Compound  Space group  Method  Result
CrB-type YGe  Cmcm  rev-vdW-DF2  conventional cell volume 180.9 Å³; number of atoms in the cell 8
Y2PtSe4  P4/mmm  r2SCAN+rVV10  conventional cell volume 169.3 Å³; number of formula units Z 1; volume per atom 24.18 Å³
NiPt<sub>2</sub>Fe  P4/mmm  DFT-r2SCAN  conventional cell volume 54.09 Å³; number of formula units Z 1
KSbO<sub>2</sub>S  P4mm  PET-OMat-S (machine-learned potential)  conventional cell volume (Z = 1) 97.61 Å³; volume per atom 19.52 Å³
TaRb<sub>3</sub>Se<sub>2</sub>Po<sub>2</sub>  Fmm2  WC  conventional cell volume 1268 Å³; number of formula units Z 4; volume per atom 39.64 Å³
CuSc<sub>2</sub>S  Cmcm  PET-OMat-S (machine-learned potential)  conventional cell volume 286.3 Å³; number of atoms in the cell 16
Co3NiSi8  Cmmm  DFT-PBE  conventional cell volume 312.3 Å³; number of formula units Z 2; volume per atom 13.01 Å³
NbZrSi  P3m1  DFT-PBE  conventional cell volume 58.59 Å³; number of atoms in the cell 3
WVZr  P4/nmm  DFT-r2SCAN  conventional cell volume 103.2 Å³; number of formula units Z 2; volume per atom 17.20 Å³
ScMgLuSe<sub>4</sub>  Imma  DFT-r2SCAN  conventional cell volume 724.4 Å³; number of atoms in the cell 28; volume per atom 25.87 Å³
Sr3NiCu3  C2/m  DFT-r2SCAN  conventional cell volume (Z = 4) 702.2 Å³
Pr2ThAl4  Immm  DFT-r2SCAN  conventional cell volume (14 atoms) 369.3 Å³; volume per atom 26.38 Å³